Co3Ir3Mo2 in P-6m2 | LDA (VWN) | magnetic moment 1.26 μB per formula unit
NaLiBeF4 in Pnma | r2SCAN | magnetic moment 0.00 μB per formula unit
LaSr2Si in I4/mmm | r2SCAN | magnetic moment 0.00 μB per formula unit
BiSnZnAs in Cc | r²SCAN+rVV10 | magnetic moment 0.00 μB per formula unit
ZnCu2TeO6 in C2/c | r2SCAN | magnetic moment 0.00 μB per formula unit
Pd2Mg2Ca in I4/mmm | r2SCAN | magnetic moment 0.00 μB per formula unit
ZnCuMg2O4 in P4mm | AM05 | magnetic moment 0.00 μB per formula unit
Ba2CrNbO6 in Fm-3m | LAK (remark: not the ground state) | magnetic moment 3.0 μB per formula unit
Cu3BaF9 in Amm2 | r2SCAN | magnetic moment 0.00 μB per formula unit
PClO3 in P21 | r²SCAN+rVV10 | magnetic moment 0.00 μB per formula unit
Sn2MnY in Pbam | r2SCAN | magnetic moment 3.75 μB per formula unit
Pd3Co4 in Immm | PBEsol (remark: another spin order may be lower) | magnetic moment 7.95 μB per formula unit